First-principles data

crystal	space group	theory	energy of the dominant peak in the electron energy-loss spectrum from time-dependent DFT [eV]
W3Pt intermetallic	P2_1/m	time-dependent LDA	26.3
platinum diboride	R-3m	time-dependent LDA	24.6
W2BeB	Amm2	time-dependent LDA	25.6
TcIr3PtBe3 intermetallic	P4mm	time-dependent r²SCAN	28.2
TiSi2-type RuAl2	-	time-dependent LDA	19.7
MoTc2Si	Fm-3m	time-dependent LDA	25.4
potassium bisulfide	P4/nmm	time-dependent LDA	18.7
cesium potassium aluminum chloride (Cs2KAlCl6)	Fm-3m	time-dependent LDA	22.1
β-TiPt	-	time-dependent r²SCAN	24.3
Re2Pt intermetallic	Cmcm	time-dependent r²SCAN	30.0
rubidium aluminum sulfide (RbAlS2)	I4/mcm	time-dependent LDA	20.6
cesium lithium indium chloride (Cs2LiInCl6)	Fm-3m	time-dependent LDA	21.4
ThPb intermetallic	Fm-3m	time-dependent LDA	13.5
LiH4Cl5	I-4	time-dependent LDA	20.8
WC-type MoN	P-6m2	time-dependent LDA	28.4
strontium magnesium chloride (SrMg2Cl6)	P-31m	time-dependent LDA	20.3